Computed values

Ni$_5$Zn$_6$ (space group #71) by r2SCAN => unscreened plasma energy of free electrons 4.94 eV, least unscreened plasma energy over polarisations 4.41 eV, lowest plasmon 13.93 eV, plasmonic quality −ε1/ε2 at 633 nm 0.67, sunlight absorbed by an opaque piece 36 %, daylight through a 10 nm film 37 %